DFT results

| Compound | Space group | Functional | Phonon thermal conductivity κ_ph at 300 K in the best heat-conducting direction, calculated with HSE06 [W/m-K] |
|---|---|---|---|
| calcium zirconium borate | R-3 | HSE06 | 7.72 |